Calculated properties

Compound, Space group, Case, Functional, Band gap by G0W0 from r2SCAN with spin-orbit coupling [eV], Splitting of the conduction edge between the spins by G0W0 from r2SCAN with spin-orbit coupling [eV], Margin from the conduction edge up to the lowest empty d level by G0W0 from r2SCAN with spin-orbit coupling [eV]
FeSbO4, "Cmmm, #65", start: r²SCAN, spin-polarised G0W0 from r2SCAN (with r2SCAN+U's spin-orbit coupling added), 3.02, 0.00, 0.00